Computed values

LaGaOSe2 (P4/nmm) by MACE-MPA-0 (machine-learned potential) => cell volume V (10 atoms) 213.4 Å³
orthorhombic CsYNb2O7 (cesium yttrium niobium oxide) (Amm2) by r²SCAN => cell volume V (Z = 2) 342.1 Å³, volume per atom 15.55 Å³